Computed values

When holes in Cs4KLiGa2F12 (R-3m) is calculated with HSE06 + SOC (remark: The holes are so heavy that they may hop rather than move in bands, which the calculation assumes), the Seebeck coefficient (1e+18 cm⁻³ doping, 300 K) is 813 uV/K, the Seebeck coefficient (1e+19 cm⁻³ doping, 300 K) is 614 uV/K, the Seebeck coefficient (1e+20 cm⁻³ doping, 300 K) is 416 uV/K and the Seebeck coefficient (1e+21 cm⁻³ doping, 300 K) is 216 uV/K. When In2AlP3 (Cmc21) is calculated with optB88-vdW, the calculated energy gap is 1.52 eV. When Rb2NaAgBr4 (Imma) is calculated with r2SCAN+rVV10, the electron effective mass along [010] is 0.33 m₀, the electron effective mass along c is 0.35 m₀ and the electron mass parallel to the a-axis is 0.36 m₀. When C22H30CdCl2N10O6S2 (P-1) is calculated with r2SCAN+rVV10, the Cl-site V_zz is 6.93 ×10²¹ V/m², the Cl-site field-gradient asymmetry parameter is 0.35, the magnitude of the Cl quadrupole coupling constant is 13.7 MHz and the highest NQR transition frequency for Cl is 6.98 MHz. We ran PET-MAD-S 1.6+D3(BJ) (machine-learned potential) on InGa5P2Sb4 (P3m1) (+0.75% biaxial strain in the (0001) plane) and found that its strain energy E_s is 1.105 meV per atom and its average in-plane stress (tensile positive) is 0.880 GPa. When germanium monotelluride (Pmmn) is calculated with r2SCAN + SOC, the VB spin splitting is 0.00 meV, the coefficient α of the SOC-induced valence-band spin splitting is 0.00 eV Å, the conduction-band spin splitting Δ_c is 0.00 meV and the conduction band spin splitting parameter α_c is 0.00 eV Å. When Cm2SiCl2 (P-3m1) is calculated with r2SCAN+rVV10, the heat of formation is -1.68 eV/atom. When EuCuGa2 (Cmcm) is calculated with r²SCAN, the Eu-site V_zz is 11.2 ×10²¹ V/m², the Eu-site field-gradient asymmetry parameter is 0.63, the magnitude of the Eu quadrupole coupling constant is 244 MHz, the highest NQR transition frequency for Eu is 68.6 MHz, the Cu-site V_zz is -1.62 ×10²¹ V/m² and the Cu-site field-gradient asymmetry parameter is 0.62. When N on the O site complexed with Zr on the Sc site in cubic scandium(III) oxide (Ia-3) is calculated with PBE0 (remark: N_O–Zr_Sc(+5) has rearranged away from the named sites; N_O–Zr_Sc(+5) may not be converged), the (5+/3+) CTL above the VBM is 1.41 eV. We ran r2SCAN+U on Sr6Fe5O15 (P1) and found that its shear modulus is 50.7 GPa, its elastic modulus (E) is 130 GPa, its Poisson's ratio (μ) is 0.28, its ρ_calc is 5.01 g/cm^3, its hydrostatic bulk modulus is 95.7 GPa and its A^U is 0.63. When ZrTi3Zn8 (P3m1) is calculated with r²SCAN, the Zr-site V_zz is -0.39 ×10²¹ V/m², the Zr-site field-gradient asymmetry parameter is 0.00, the magnitude of the Zr quadrupole coupling constant is 1.66 MHz and the highest NQR transition frequency for Zr is 0.498 MHz. When NdCoSi3 (I4mm) is calculated with r²SCAN, the abs. cross section per particle volume (small sphere in water, 400–700 nm) is 12 μm²/μm³ and the abs. cross section per particle volume (small sphere in water, 700–1350 nm) is 3.9 μm²/μm³.